[r2SCAN with spin–orbit coupling] FLa2NSe (C2/m), holes: S at carrier concentration 1e+18 cm⁻³ and T = 900 K = 775 uV/K, S at carrier concentration 1e+19 cm⁻³ and T = 900 K = 576 uV/K, S at carrier concentration 1e+20 cm⁻³ and T = 900 K = 378 uV/K, S at carrier concentration 1e+21 cm⁻³ and T = 900 K = 180 uV/K
[HSE06 with spin–orbit coupling] As2Cu9S12Sb (I-42m), holes: S at carrier concentration 1e+18 cm⁻³ and T = 900 K = 71 uV/K, S at carrier concentration 1e+19 cm⁻³ and T = 900 K = 389 uV/K, S at carrier concentration 1e+20 cm⁻³ and T = 900 K = 312 uV/K, S at carrier concentration 1e+21 cm⁻³ and T = 900 K = 137 uV/K
[r2SCAN with spin–orbit coupling] hexagonal O3TiZn, holes: S at carrier concentration 1e+18 cm⁻³ and T = 900 K = 867 uV/K, S at carrier concentration 1e+19 cm⁻³ and T = 900 K = 668 uV/K, S at carrier concentration 1e+20 cm⁻³ and T = 900 K = 470 uV/K, S at carrier concentration 1e+21 cm⁻³ and T = 900 K = 273 uV/K
[HSE06 with spin–orbit coupling] AlF9In2 (P321), holes: S at carrier concentration 1e+18 cm⁻³ and T = 900 K = 888 uV/K, S at carrier concentration 1e+19 cm⁻³ and T = 900 K = 690 uV/K, S at carrier concentration 1e+20 cm⁻³ and T = 900 K = 491 uV/K, S at carrier concentration 1e+21 cm⁻³ and T = 900 K = 293 uV/K
[r2SCAN with spin–orbit coupling] CaMg2P2 (P-3m1), holes: S at carrier concentration 1e+18 cm⁻³ and T = 900 K = 662 uV/K, S at carrier concentration 1e+19 cm⁻³ and T = 900 K = 465 uV/K, S at carrier concentration 1e+20 cm⁻³ and T = 900 K = 280 uV/K, S at carrier concentration 1e+21 cm⁻³ and T = 900 K = 132 uV/K
[HSE06 with spin–orbit coupling] CdMgTe4Zn2 (I-42m), CB electrons: S at carrier concentration 1e+18 cm⁻³ and T = 900 K = -400 uV/K, S at carrier concentration 1e+19 cm⁻³ and T = 900 K = -217 uV/K, S at carrier concentration 1e+20 cm⁻³ and T = 900 K = -118 uV/K
[r2SCAN with spin–orbit coupling] Al3N4Y (Cm), CB electrons: S at carrier concentration 1e+18 cm⁻³ and T = 900 K = -480 uV/K, S at carrier concentration 1e+19 cm⁻³ and T = 900 K = -285 uV/K, S at carrier concentration 1e+20 cm⁻³ and T = 900 K = -116 uV/K
[HSE06 with spin–orbit coupling] AgBaSSe2Y (Cmcm), holes: S at carrier concentration 1e+18 cm⁻³ and T = 900 K = 645 uV/K, S at carrier concentration 1e+19 cm⁻³ and T = 900 K = 448 uV/K, S at carrier concentration 1e+20 cm⁻³ and T = 900 K = 260 uV/K, S at carrier concentration 1e+21 cm⁻³ and T = 900 K = 115 uV/K
[r2SCAN with spin–orbit coupling] Li8Pb3 (R-3m), CB electrons (remark: The undoped crystal's own electrons and holes change the coefficient by 10 μV/K or more up to 10²¹ per cm³ at 300 K, up to 10²¹ at 600 K and up to 10²¹ at 900 K, and the second set's often at heavier doping and lower temperature too. Those values, of which some even have their sign reversed, hang on the overlap, and on giving electrons and holes the same relaxation time. r2SCAN can close a real gap. HSE06 gives these bands no gap): S at carrier concentration 1e+18 cm⁻³ and T = 900 K = 6 uV/K, S at carrier concentration 1e+19 cm⁻³ and T = 900 K = 6 uV/K, S at carrier concentration 1e+20 cm⁻³ and T = 900 K = 6 uV/K, S at carrier concentration 1e+21 cm⁻³ and T = 900 K = 8 uV/K
[r2SCAN with spin–orbit coupling] Lu3AlO6 (R-3), electrons: S at carrier concentration 1e+18 cm⁻³ and T = 900 K = -524 uV/K, S at carrier concentration 1e+19 cm⁻³ and T = 900 K = -328 uV/K, S at carrier concentration 1e+20 cm⁻³ and T = 900 K = -153 uV/K, S at carrier concentration 1e+21 cm⁻³ and T = 900 K = -86 uV/K
[r2SCAN with spin–orbit coupling] AsBaPt (P213), CB electrons (remark: The undoped crystal's own electrons and holes change the coefficient by 10 μV/K or more up to 10²¹ per cm³ at 300 K, up to 10²¹ at 600 K and up to 10²¹ at 900 K, and the second set's often at heavier doping and lower temperature too. Those values, of which some even have their sign reversed, hang on the overlap, and on giving electrons and holes the same relaxation time. r2SCAN can close a real gap. HSE06 gives these bands no gap): S at carrier concentration 1e+18 cm⁻³ and T = 900 K = -8 uV/K, S at carrier concentration 1e+19 cm⁻³ and T = 900 K = -8 uV/K, S at carrier concentration 1e+20 cm⁻³ and T = 900 K = -10 uV/K, S at carrier concentration 1e+21 cm⁻³ and T = 900 K = -33 uV/K
[HSE06 with spin–orbit coupling] Ca3AlAs3 (Pnma), holes: S at carrier concentration 1e+18 cm⁻³ and T = 900 K = 619 uV/K, S at carrier concentration 1e+19 cm⁻³ and T = 900 K = 424 uV/K, S at carrier concentration 1e+20 cm⁻³ and T = 900 K = 238 uV/K, S at carrier concentration 1e+21 cm⁻³ and T = 900 K = 101 uV/K
[r2SCAN with spin–orbit coupling] Ag2In2STe3 (C2), holes (remark: The undoped crystal's own electrons and holes change the coefficient by 10 μV/K or more up to 10¹⁸ per cm³ at 600 K and up to 10¹⁹ at 900 K, and the second set's often at heavier doping and lower temperature too. Those values, of which some even have their sign reversed, hang on the gap, and on giving electrons and holes the same relaxation time. r2SCAN usually makes a gap too narrow. HSE06 gives these bands a gap of 0.94 eV): S at carrier concentration 1e+18 cm⁻³ and T = 900 K = -59 uV/K, S at carrier concentration 1e+19 cm⁻³ and T = 900 K = 412 uV/K, S at carrier concentration 1e+20 cm⁻³ and T = 900 K = 262 uV/K, S at carrier concentration 1e+21 cm⁻³ and T = 900 K = 113 uV/K
[r2SCAN with spin–orbit coupling] HfSSe (P3m1), holes (remark: The undoped crystal's own electrons and holes change the coefficient by 10 μV/K or more up to 10¹⁸ per cm³ at 900 K, and the second set's often at heavier doping and lower temperature too. Those values hang on the gap, and on giving electrons and holes the same relaxation time. r2SCAN usually makes a gap too narrow. HSE06 gives these bands a gap of 1.28 eV): S at carrier concentration 1e+18 cm⁻³ and T = 900 K = 322 uV/K, S at carrier concentration 1e+19 cm⁻³ and T = 900 K = 434 uV/K, S at carrier concentration 1e+20 cm⁻³ and T = 900 K = 255 uV/K, S at carrier concentration 1e+21 cm⁻³ and T = 900 K = 111 uV/K
[HSE06 with spin–orbit coupling] LaPdScSe3 (P21/m), holes: S at carrier concentration 1e+18 cm⁻³ and T = 900 K = -61 uV/K, S at carrier concentration 1e+19 cm⁻³ and T = 900 K = -2 uV/K, S at carrier concentration 1e+20 cm⁻³ and T = 900 K = 168 uV/K, S at carrier concentration 1e+21 cm⁻³ and T = 900 K = 44 uV/K
[HSE06 with spin–orbit coupling] Mg4STe3 (Pmn21), CB electrons: S at carrier concentration 1e+18 cm⁻³ and T = 900 K = -444 uV/K, S at carrier concentration 1e+19 cm⁻³ and T = 900 K = -252 uV/K, S at carrier concentration 1e+20 cm⁻³ and T = 900 K = -108 uV/K
[HSE06 with spin–orbit coupling] InLaOSe2 (P4/nmm), holes: S at carrier concentration 1e+18 cm⁻³ and T = 900 K = 657 uV/K, S at carrier concentration 1e+19 cm⁻³ and T = 900 K = 460 uV/K, S at carrier concentration 1e+20 cm⁻³ and T = 900 K = 273 uV/K, S at carrier concentration 1e+21 cm⁻³ and T = 900 K = 134 uV/K
[r2SCAN with spin–orbit coupling] alpha-As2BaZn2, CB electrons (remark: The undoped crystal's own electrons and holes change the coefficient by 10 μV/K or more up to 10¹⁸ per cm³ at 600 K and up to 10¹⁹ at 900 K, and the second set's often at heavier doping and lower temperature too. Those values hang on the gap, and on giving electrons and holes the same relaxation time. r2SCAN usually makes a gap too narrow. HSE06 gives these bands a gap of 0.72 eV): S at carrier concentration 1e+18 cm⁻³ and T = 900 K = -186 uV/K, S at carrier concentration 1e+19 cm⁻³ and T = 900 K = -325 uV/K, S at carrier concentration 1e+20 cm⁻³ and T = 900 K = -179 uV/K, S at carrier concentration 1e+21 cm⁻³ and T = 900 K = -66 uV/K
[HSE06 hybrid DFT] CuDyPb (P63mc), CB electrons: S at carrier concentration 1e+18 cm⁻³ and T = 900 K = -26 uV/K, S at carrier concentration 1e+19 cm⁻³ and T = 900 K = -26 uV/K, S at carrier concentration 1e+20 cm⁻³ and T = 900 K = -27 uV/K, S at carrier concentration 1e+21 cm⁻³ and T = 900 K = -31 uV/K
[r2SCAN with spin–orbit coupling] Al2GeSe (I-42d), CB electrons: S at carrier concentration 1e+18 cm⁻³ and T = 900 K = -613 uV/K, S at carrier concentration 1e+19 cm⁻³ and T = 900 K = -416 uV/K, S at carrier concentration 1e+20 cm⁻³ and T = 900 K = -229 uV/K, S at carrier concentration 1e+21 cm⁻³ and T = 900 K = -94 uV/K
[HSE06 with spin–orbit coupling] β-Ag3O4V, holes: S at carrier concentration 1e+18 cm⁻³ and T = 900 K = 800 uV/K, S at carrier concentration 1e+19 cm⁻³ and T = 900 K = 602 uV/K, S at carrier concentration 1e+20 cm⁻³ and T = 900 K = 404 uV/K, S at carrier concentration 1e+21 cm⁻³ and T = 900 K = 209 uV/K
[r2SCAN with spin–orbit coupling] 15R-SiC (R3m), electrons: S at carrier concentration 1e+18 cm⁻³ and T = 900 K = -615 uV/K, S at carrier concentration 1e+19 cm⁻³ and T = 900 K = -417 uV/K, S at carrier concentration 1e+21 cm⁻³ and T = 900 K = -79 uV/K
[HSE06 with spin–orbit coupling] epsilon-In2S3, CB electrons: S at carrier concentration 1e+18 cm⁻³ and T = 900 K = -357 uV/K, S at carrier concentration 1e+19 cm⁻³ and T = 900 K = -174 uV/K
[r2SCAN with spin–orbit coupling] Li2B4O7 (I41cd), holes (remark: The holes are so heavy that they may hop rather than move in bands, which the calculation assumes): S at carrier concentration 1e+18 cm⁻³ and T = 900 K = 811 uV/K, S at carrier concentration 1e+19 cm⁻³ and T = 900 K = 612 uV/K, S at carrier concentration 1e+20 cm⁻³ and T = 900 K = 413 uV/K, S at carrier concentration 1e+21 cm⁻³ and T = 900 K = 211 uV/K
[HSE06 with spin–orbit coupling] O7Si2Y2 (P21/m), CB electrons: S at carrier concentration 1e+18 cm⁻³ and T = 900 K = -579 uV/K, S at carrier concentration 1e+19 cm⁻³ and T = 900 K = -382 uV/K, S at carrier concentration 1e+20 cm⁻³ and T = 900 K = -195 uV/K, S at carrier concentration 1e+21 cm⁻³ and T = 900 K = -66 uV/K
[r2SCAN with spin–orbit coupling] HfOSe (P213), CB electrons: S at carrier concentration 1e+18 cm⁻³ and T = 900 K = -760 uV/K, S at carrier concentration 1e+19 cm⁻³ and T = 900 K = -562 uV/K, S at carrier concentration 1e+20 cm⁻³ and T = 900 K = -365 uV/K, S at carrier concentration 1e+21 cm⁻³ and T = 900 K = -177 uV/K
[r2SCAN with spin–orbit coupling] MgNaO7P2Rb (Cmc21), CB electrons: S at carrier concentration 1e+18 cm⁻³ and T = 900 K = -563 uV/K, S at carrier concentration 1e+19 cm⁻³ and T = 900 K = -366 uV/K, S at carrier concentration 1e+20 cm⁻³ and T = 900 K = -180 uV/K
[r2SCAN with spin–orbit coupling] SScSe (P-1), CB electrons (remark: The undoped crystal's own electrons and holes change the coefficient by 10 μV/K or more up to 10¹⁸ per cm³ at 900 K, and the second set's often at heavier doping and lower temperature too. Those values hang on the gap, and on giving electrons and holes the same relaxation time. r2SCAN usually makes a gap too narrow. HSE06 gives these bands a gap of 1.94 eV): S at carrier concentration 1e+18 cm⁻³ and T = 900 K = -717 uV/K, S at carrier concentration 1e+19 cm⁻³ and T = 900 K = -531 uV/K, S at carrier concentration 1e+20 cm⁻³ and T = 900 K = -332 uV/K, S at carrier concentration 1e+21 cm⁻³ and T = 900 K = -130 uV/K
[r2SCAN with spin–orbit coupling] orthorhombic perovskite H3MgNa, holes: S at carrier concentration 1e+18 cm⁻³ and T = 900 K = 740 uV/K, S at carrier concentration 1e+19 cm⁻³ and T = 900 K = 542 uV/K, S at carrier concentration 1e+20 cm⁻³ and T = 900 K = 349 uV/K, S at carrier concentration 1e+21 cm⁻³ and T = 900 K = 182 uV/K
[r2SCAN with spin–orbit coupling] CCl2N2Sr2 (C2/m), holes: S at carrier concentration 1e+18 cm⁻³ and T = 900 K = 858 uV/K, S at carrier concentration 1e+19 cm⁻³ and T = 900 K = 660 uV/K, S at carrier concentration 1e+20 cm⁻³ and T = 900 K = 461 uV/K, S at carrier concentration 1e+21 cm⁻³ and T = 900 K = 262 uV/K
[r2SCAN with spin–orbit coupling] K2CuVS4 (Fddd), holes (remark: The undoped crystal's own electrons and holes change the coefficient by 10 μV/K or more up to 10¹⁸ per cm³ at 900 K, and the second set's often at heavier doping and lower temperature too. Those values hang on the gap, and on giving electrons and holes the same relaxation time. r2SCAN usually makes a gap too narrow. HSE06 gives these bands a gap of 2.29 eV): S at carrier concentration 1e+18 cm⁻³ and T = 900 K = 777 uV/K, S at carrier concentration 1e+19 cm⁻³ and T = 900 K = 596 uV/K, S at carrier concentration 1e+20 cm⁻³ and T = 900 K = 398 uV/K, S at carrier concentration 1e+21 cm⁻³ and T = 900 K = 203 uV/K
[r2SCAN with spin–orbit coupling] cubic F6GaKRb2, CB electrons: S at carrier concentration 1e+18 cm⁻³ and T = 900 K = -550 uV/K, S at carrier concentration 1e+19 cm⁻³ and T = 900 K = -353 uV/K, S at carrier concentration 1e+20 cm⁻³ and T = 900 K = -168 uV/K